Simulation summary

r2SCAN predicts that La2HgO2S2 (P4_2/nmc) has a La-site Vzz of 8.88 ×10²¹ V/m², a La quadrupolar coupling magnitude of 44.3 MHz, a max. NQR freq. (La) of 9.48 MHz, an O-site Vzz of 0.72 ×10²¹ V/m² and an EFG asymmetry parameter η at the O site of 0.32.
r2SCAN+rVV10 gives Ba3SiN3 (Cmce) a Si-site Vzz of 2.54 ×10²¹ V/m² and an EFG asymmetry parameter η at the Si site of 0.55.
r2SCAN+rVV10 gives TlGdSe4 (P4/nbm) a Tl-site Vzz of -4.39 ×10²¹ V/m², an EFG asymmetry parameter η at the Tl site of 0.00, a Gd-site Vzz of 3.16 ×10²¹ V/m², an EFG asymmetry parameter η at the Gd site of 0.00, a Gd quadrupolar coupling magnitude of 97.0 MHz and a max. NQR freq. (Gd) of 48.5 MHz.
r2SCAN+rVV10 predicts that bismuthyl nitrate (Pcca) has a Bi-site Vzz of 13.6 ×10²¹ V/m², an EFG asymmetry parameter η at the Bi site of 0.20, a Bi quadrupolar coupling magnitude of 139 MHz, a max. NQR freq. (Bi) of 23.1 MHz, a N-site Vzz of 1.28 ×10²¹ V/m² and an EFG asymmetry parameter η at the N site of 0.52.
r2SCAN gives MoNi6Sb (Pmm2) a Mo-site Vzz of 3.60 ×10²¹ V/m², an EFG asymmetry parameter η at the Mo site of 0.02, a Mo quadrupolar coupling magnitude of 1.92 MHz, a max. NQR freq. (Mo) of 0.574 MHz, a Sb-site Vzz of -1.36 ×10²¹ V/m² and an EFG asymmetry parameter η at the Sb site of 0.28.
r2SCAN gives MoTeO6 (R-3) an O-site Vzz of 11.5 ×10²¹ V/m², an EFG asymmetry parameter η at the O site of 0.05, an O quadrupolar coupling magnitude of 7.15 MHz and a max. NQR freq. (O) of 2.14 MHz.
r2SCAN predicts that V3W2Cr4 (P-3m1) has a W-site Vzz of 1.11 ×10²¹ V/m² and an EFG asymmetry parameter η at the W site of 0.00.
r2SCAN gives Rh2CrSn (P4/mmm) a Rh-site Vzz of -4.71 ×10²¹ V/m², an EFG asymmetry parameter η at the Rh site of 0.40, a Cr-site Vzz of -1.73 ×10²¹ V/m², an EFG asymmetry parameter η at the Cr site of 0.00, a Cr quadrupolar coupling magnitude of 6.29 MHz and a max. NQR freq. (Cr) of 3.15 MHz.
r2SCAN+U predicts that Fr4CdNi3F12 (R-3m) has a Cd-site Vzz of 2.67 ×10²¹ V/m² and an EFG asymmetry parameter η at the Cd site of 0.00.
r2SCAN gives Ti4CuZnN2 (P-6m2) a Cu-site Vzz of -7.44 ×10²¹ V/m², an EFG asymmetry parameter η at the Cu site of 0.00, a Cu quadrupolar coupling magnitude of 39.6 MHz, a max. NQR freq. (Cu) of 19.8 MHz, a Zn-site Vzz of -9.83 ×10²¹ V/m² and an EFG asymmetry parameter η at the Zn site of 0.00.
r2SCAN gives YGaSn2 (I4/mmm) a Sn-site Vzz of -10.8 ×10²¹ V/m² and an EFG asymmetry parameter η at the Sn site of 0.00.
r2SCAN+rVV10 predicts that Sb2Se (C2/m) has a Se-site Vzz of 15.2 ×10²¹ V/m² and an EFG asymmetry parameter η at the Se site of 0.23.
r2SCAN+rVV10 gives C8H8N4O2S (Cc) a S-site Vzz of -1.59 ×10²¹ V/m², an EFG asymmetry parameter η at the S site of 0.15, a S quadrupolar coupling magnitude of 2.67 MHz and a max. NQR freq. (S) of 1.34 MHz.
r2SCAN gives BaNiRuP2 (I-4m2) a Ba-site Vzz of -9.67 ×10²¹ V/m², an EFG asymmetry parameter η at the Ba site of 0.00, a Ba quadrupolar coupling magnitude of 55.2 MHz, a max. NQR freq. (Ba) of 27.6 MHz, a Ni-site Vzz of -0.20 ×10²¹ V/m² and an EFG asymmetry parameter η at the Ni site of 0.00.
r2SCAN+rVV10 gives Cs2Pu3S6 (C2/m) a Cs-site Vzz of -12.5 ×10²¹ V/m², an EFG asymmetry parameter η at the Cs site of 0.02, a Cs quadrupolar coupling magnitude of 1.04 MHz and a max. NQR freq. (Cs) of 0.223 MHz.
r2SCAN+rVV10 predicts that KSeH (P2_1/m) has a K-site Vzz of 0.26 ×10²¹ V/m², an EFG asymmetry parameter η at the K site of 0.19, a K quadrupolar coupling magnitude of 0.378 MHz, a max. NQR freq. (K) of 0.190 MHz, a H-site Vzz of 1.76 ×10²¹ V/m² and an EFG asymmetry parameter η at the H site of 0.01.
r2SCAN+rVV10 gives Y6GeSb3Se2 (C2/m) a Ge-site Vzz of -0.89 ×10²¹ V/m², an EFG asymmetry parameter η at the Ge site of 0.30, a Ge quadrupolar coupling magnitude of 4.20 MHz, a max. NQR freq. (Ge) of 0.694 MHz, a Se-site Vzz of -2.07 ×10²¹ V/m² and an EFG asymmetry parameter η at the Se site of 0.00.
r2SCAN gives Co2CuGa3 (P4/mmm) a Co-site Vzz of -1.01 ×10²¹ V/m², an EFG asymmetry parameter η at the Co site of 0.00, a Co quadrupolar coupling magnitude of 10.2 MHz, a max. NQR freq. (Co) of 2.19 MHz, a Cu-site Vzz of -1.00 ×10²¹ V/m² and an EFG asymmetry parameter η at the Cu site of 0.00.
r2SCAN+rVV10 gives ordered Hg0.5Cd0.5Se0.5S0.5 (R3m) a Cd-site Vzz of 1.88 ×10²¹ V/m², an EFG asymmetry parameter η at the Cd site of 0.00, a Se-site Vzz of -2.51 ×10²¹ V/m², an EFG asymmetry parameter η at the Se site of 0.00, a S-site Vzz of 1.54 ×10²¹ V/m² and an EFG asymmetry parameter η at the S site of 0.00.
r2SCAN predicts that Sr2Cu12Zn5 (R-3m) has a Sr-site Vzz of 3.80 ×10²¹ V/m², an EFG asymmetry parameter η at the Sr site of 0.00, a Sr quadrupolar coupling magnitude of 28.0 MHz and a max. NQR freq. (Sr) of 4.67 MHz.
r2SCAN predicts that Ti6Rh2N (P2_1/c) has a Rh-site Vzz of 3.99 ×10²¹ V/m², an EFG asymmetry parameter η at the Rh site of 0.34, a N-site Vzz of -0.20 ×10²¹ V/m², an EFG asymmetry parameter η at the N site of 0.62, a N quadrupolar coupling magnitude of 0.099 MHz and a max. NQR freq. (N) of 0.089 MHz.
r2SCAN predicts that LaCuOSe (P4/nmm) has a La-site Vzz of 7.69 ×10²¹ V/m², an EFG asymmetry parameter η at the La site of 0.00, a La quadrupolar coupling magnitude of 38.3 MHz, a max. NQR freq. (La) of 8.20 MHz, a Cu-site Vzz of 0.166 ×10²¹ V/m² and an EFG asymmetry parameter η at the Cu site of 0.00.
r2SCAN gives La2Pt4SnSi3 (P-4m2) a La-site Vzz of 6.61 ×10²¹ V/m², an EFG asymmetry parameter η at the La site of 0.11, a La quadrupolar coupling magnitude of 32.9 MHz, a max. NQR freq. (La) of 7.05 MHz, a Sn-site Vzz of -15.0 ×10²¹ V/m² and an EFG asymmetry parameter η at the Sn site of 0.00.
r2SCAN predicts that mercury(II) molybdate (C2/c) has a Mo-site Vzz of -6.72 ×10²¹ V/m², an EFG asymmetry parameter η at the Mo site of 0.98, a Mo quadrupolar coupling magnitude of 3.57 MHz and a max. NQR freq. (Mo) of 0.948 MHz.
r2SCAN gives Mg2OsH6 (Fm-3m) a Mg-site Vzz of 0.00 ×10²¹ V/m², an Os-site Vzz of 0.00 ×10²¹ V/m², a H-site Vzz of 1.17 ×10²¹ V/m², an EFG asymmetry parameter η at the H site of 0.00, a H quadrupolar coupling magnitude of 0.081 MHz and a max. NQR freq. (H) of 0.060 MHz.
r2SCAN+rVV10 gives C14H12F2MgO6 (P2_1/c) a Mg-site Vzz of 0.69 ×10²¹ V/m², an EFG asymmetry parameter η at the Mg site of 0.72, a Mg quadrupolar coupling magnitude of 3.34 MHz, a max. NQR freq. (Mg) of 0.925 MHz, a F-site Vzz of 27.0 ×10²¹ V/m² and an EFG asymmetry parameter η at the F site of 0.20.
r2SCAN+U predicts that MgV8(PO4)12 (P1) has a Mg-site Vzz of -1.79 ×10²¹ V/m², an EFG asymmetry parameter η at the Mg site of 0.56, a Mg quadrupolar coupling magnitude of 8.59 MHz and a max. NQR freq. (Mg) of 2.45 MHz.
r2SCAN+rVV10 predicts that La5Si2Bi2 (Cmce) has a Si-site Vzz of 3.16 ×10²¹ V/m², an EFG asymmetry parameter η at the Si site of 0.11, a Bi-site Vzz of 12.0 ×10²¹ V/m², an EFG asymmetry parameter η at the Bi site of 0.16, a Bi quadrupolar coupling magnitude of 123 MHz and a max. NQR freq. (Bi) of 20.4 MHz.
r2SCAN predicts that BaPd2In2 (P4/nmm) has a Ba-site Vzz of -0.44 ×10²¹ V/m², an EFG asymmetry parameter η at the Ba site of 0.00, a Ba quadrupolar coupling magnitude of 2.51 MHz and a max. NQR freq. (Ba) of 1.26 MHz.
r2SCAN gives Sc2IrGe2 (P4/mbm) a Sc-site Vzz of 1.14 ×10²¹ V/m², an EFG asymmetry parameter η at the Sc site of 0.93, a Sc quadrupolar coupling magnitude of 6.06 MHz, a max. NQR freq. (Sc) of 1.18 MHz, a Ge-site Vzz of 7.78 ×10²¹ V/m² and an EFG asymmetry parameter η at the Ge site of 0.51.
r2SCAN gives GdPu2H8 (Immm) a Gd-site Vzz of 8.36 ×10²¹ V/m², an EFG asymmetry parameter η at the Gd site of 0.26, a Gd quadrupolar coupling magnitude of 257 MHz and a max. NQR freq. (Gd) of 130 MHz.
r2SCAN+rVV10 predicts that ordered LaSe0.5S0.5 (Pmmn) has a Se-site Vzz of -1.33 ×10²¹ V/m², an EFG asymmetry parameter η at the Se site of 0.14, a S-site Vzz of 0.75 ×10²¹ V/m², an EFG asymmetry parameter η at the S site of 0.12, a S quadrupolar coupling magnitude of 1.26 MHz and a max. NQR freq. (S) of 0.633 MHz.